Calculated properties

With r2SCAN+rVV10, we obtain for C20H16Cl2N4O8Pt (space group P-1) an electron effective mass me* at 7° from a of 4.6 m_0 and an effective mass of electrons (19° from the normal to the a–c plane) of 9.9 m_0.
Calculations on TlRhO2 (space group P21/m) with r2SCAN+rVV10 yield a b-axis electron effective mass of 0.18 m_0, a me* along a of 0.43 m_0 and an electron m* (∥ c) of 1.9 m_0.
Calculations on Rb2ErPuTe4 (space group P2/m) with r2SCAN+rVV10 yield a b-axis electron effective mass of 4.9 m_0 and a me* along a of 27 m_0.
Calculations on Rb2KCrI6 (space group R-3) with r2SCAN+U+rVV10 yield an in-plane electron effective mass m*ab of 2.0 m_0 and an electron m* (∥ c) of 1.4 m_0.